Computed values

With r2SCAN+rVV10, we obtain for glassy (SiO$_{2}$)$_{0.895}$(Y$_{2}$O$_{3}$)$_{0.072}$(La$_{2}$O$_{3}$)$_{0.033}$ (remark: a learned potential made the glass) a 300 K min. thermal conductivity (Cahill-Pohl) of 0.95 W/(m·K), a Cahill minimum lattice thermal conductivity κ$_{min}$ at high temperature of 1.1 W/(m·K), a longitudinal wave velocity of 5.19 km/s and a transverse acoustic velocity of 3.04 km/s.
With r2SCAN+rVV10, we obtain for amorphous Ga52Si28W20 oxide (remark: a learned potential made the glass; the cells have voids) a 300 K min. thermal conductivity (Cahill-Pohl) of 0.72 W/(m·K), a Cahill minimum lattice thermal conductivity κ$_{min}$ at high temperature of 0.77 W/(m·K), a longitudinal wave velocity of 3.88 km/s and a transverse acoustic velocity of 2.22 km/s.
With r2SCAN+rVV10, we obtain for amorphous Si83Zr17 oxide (remark: a learned potential made the glass) a 300 K min. thermal conductivity (Cahill-Pohl) of 0.99 W/(m·K), a Cahill minimum lattice thermal conductivity κ$_{min}$ at high temperature of 1.1 W/(m·K), a longitudinal wave velocity of 5.57 km/s and a transverse acoustic velocity of 3.27 km/s.
Calculations on glassy (SiO$_{2}$)$_{0.884}$(Al$_{2}$O$_{3}$)$_{0.053}$(MgO)$_{0.063}$ with r2SCAN+rVV10 (remark: a learned potential made the glass) yield a 300 K min. thermal conductivity (Cahill-Pohl) of 1.0 W/(m·K), a Cahill minimum lattice thermal conductivity κ$_{min}$ at high temperature of 1.2 W/(m·K), a longitudinal wave velocity of 5.96 km/s and a transverse acoustic velocity of 3.53 km/s.
Calculations on glassy Si$_{20}$C$_{80}$ (at.%, density 3.101 g/cm³) with r2SCAN+rVV10 (remark: a learned potential made the glass; the glass is under strong stress) yield a 300 K min. thermal conductivity (Cahill-Pohl) of 1.8 W/(m·K), a Cahill minimum lattice thermal conductivity κ$_{min}$ at high temperature of 3.8 W/(m·K), a longitudinal wave velocity of 12.7 km/s and a transverse acoustic velocity of 7.48 km/s.
With r2SCAN+rVV10, we obtain for glassy 58.8PbO·17.6Bi$_{2}$O$_{3}$·23.5TeO$_{2}$ (remark: a learned potential made the glass) a 300 K min. thermal conductivity (Cahill-Pohl) of 0.35 W/(m·K), a Cahill minimum lattice thermal conductivity κ$_{min}$ at high temperature of 0.36 W/(m·K), a longitudinal wave velocity of 2.25 km/s and a transverse acoustic velocity of 1.21 km/s.
Calculations on glassy In$_{15}$As$_{45}$Se$_{40}$ with r2SCAN+rVV10 (remark: a learned potential made the glass; its conductivities tend to be high) yield a 300 K min. thermal conductivity (Cahill-Pohl) of 0.31 W/(m·K), a Cahill minimum lattice thermal conductivity κ$_{min}$ at high temperature of 0.32 W/(m·K), a longitudinal wave velocity of 2.54 km/s and a transverse acoustic velocity of 1.35 km/s.
Calculations on glassy 43.4In$_{2}$O$_{3}$·26.4WO$_{3}$·11.6Al$_{2}$O$_{3}$·18.6SiO$_{2}$ with r2SCAN+rVV10 (remark: a learned potential made the glass) yield a 300 K min. thermal conductivity (Cahill-Pohl) of 0.83 W/(m·K), a Cahill minimum lattice thermal conductivity κ$_{min}$ at high temperature of 0.91 W/(m·K), a longitudinal wave velocity of 4.61 km/s and a transverse acoustic velocity of 2.32 km/s.
With r2SCAN+rVV10, we obtain for amorphous Si76Sr24 oxide (remark: a learned potential made the glass) a 300 K min. thermal conductivity (Cahill-Pohl) of 0.90 W/(m·K), a Cahill minimum lattice thermal conductivity κ$_{min}$ at high temperature of 1.0 W/(m·K), a longitudinal wave velocity of 4.96 km/s and a transverse acoustic velocity of 2.88 km/s.
Calculations on amorphous Hf54Zr46 oxynitride with 50% N with r2SCAN+rVV10 (remark: a learned potential made the glass) yield a 300 K min. thermal conductivity (Cahill-Pohl) of 0.97 W/(m·K), a Cahill minimum lattice thermal conductivity κ$_{min}$ at high temperature of 1.1 W/(m·K), a longitudinal wave velocity of 5.34 km/s and a transverse acoustic velocity of 2.77 km/s.
Calculations on amorphous Zr67Sc21Hf12 oxynitride with 49% N with r2SCAN+rVV10 (remark: a learned potential made the glass) yield a 300 K min. thermal conductivity (Cahill-Pohl) of 1.1 W/(m·K), a Cahill minimum lattice thermal conductivity κ$_{min}$ at high temperature of 1.2 W/(m·K), a longitudinal wave velocity of 6.08 km/s and a transverse acoustic velocity of 3.14 km/s.